First-principles data

When TiW3 [Fm-3m, no. 225] is calculated with r2SCAN, the color coordinate L* is 78, the redness (a*) is -1, the yellowness (b*) is 2 and the C* value in CIELAB color space is 3.

We ran r2SCAN on Hf2InNi4Zn [P-3m1, no. 164] and found that its color coordinate L* is 72, its redness (a*) is 6, its yellowness (b*) is -1 and its C* value in CIELAB color space is 6.